First-principles data

We ran r2SCAN on ScZr2Ru3 [P-3m1] and found that its dip position in the reflection spectrum is 480 nm and its reflectance at the dip minimum is 46 %. When CaCoGe2 [Cmcm] is calculated with r2SCAN, the dip position in the reflection spectrum is 480 nm and the reflectance at the dip minimum is 35 %. We ran r2SCAN on PTeO5 [Pnma] and found that its dip position in the reflection spectrum is 500 nm and its reflectance at the dip minimum is 8 %. When VW5Ir6 [Immm] is calculated with r2SCAN, the dip position in the reflection spectrum is 580 nm and the reflectance at the dip minimum is 55 %.